Calculations on monoclinic PuK3Cs2O6 (#12) with r2SCAN+U yield a first-neighbor distance r(Pu–O) of 2.01 Å, a first-neighbor distance r(K–O) of 2.63 Å and a first-neighbor distance r(Cs–O) of 2.97 Å.